DFT results

Ba2BN2F (Pnma, orthorhombic), antisite nitrogen on the fluorine sublattice (NF) / r2SCAN with HSE06 band edges / ZPL energy for hole capture by the -2 charge state 2.22 eV / relaxation energy for hole capture in charge state -2 0.77 eV / mean energy of the phonons coupled to hole capture by a centre of charge -2 34 meV / Huang–Rhys factor S (lower bound, hole capture, q = -2) 22.9 / classical energy barrier for hole capture by multiphonon emission at charge -2 0.68 eV / emission maximum assuming radiative hole capture by a center of charge -2 1.45 eV
Ba2NiRhIn6 (R-3m) / r2SCAN meta-GGA / cell volume per atom 26.8 Å³/atom
Ca4GdO(BO3)3 (Cm, monoclinic) / r2SCAN+D4 / elastic stiffness constant C33 170 GPa / elastic stiffness constant C44 28.1 GPa / elastic stiffness constant C66 53.2 GPa
CrTi2O6 (10-12) (P-31m, trigonal) / r2SCAN+U+rVV10 / surface ionization potential (IP) 6.64 eV